{"formula": "Pd3Pb with 2 of 15 Pd atoms replaced by Pt and 1 of 5 Pb atoms by Sn", "xc": "r2SCAN", "ΔV/V on formation from the elements [%]": -11.2, "formation energy [eV/atom]": -0.353, "decomposition energy (compound minus competing phases) [eV/atom]": 0.0010}
{"formula": "CdK4P2", "sg": "R-3m", "xc": "PET-OMAD-S (machine-learned potential)", "average linear thermal expansion coefficient at 300 K [ppm/°C]": 31.32, "basal-plane linear expansion coefficient α_⊥ at 300 K [ppm/°C]": 33.32, "α_c at 300 K [ppm/°C]": 27.33, "thermodynamic Grüneisen parameter γ_th at 300 K": 1.351, "C_p at 300 K [J/(mol K)]": 174.65, "S(298.15 K) [J/(mol K)]": 302.68}